Simulation summary

Rb2NbCl4F2 (space group #12) was studied in r2SCAN+rVV10, where its F 2p PDOS per atom integrated over occupied states equals 5.5 and its centre of gravity of the occupied F 2p states with respect to the top of the valence band equals -6.02 eV.